DFT results

When B7P2As3Sb2 (R3m) is calculated with PBEsol, the bulk modulus is 133 GPa.